First-principles data

- ordered BeTe0.5Se0.5 (P-4m2, no. 115): LDA energy relative to the composition-weighted average of BeTe and BeSe in their F-43m forms 38.44 meV/atom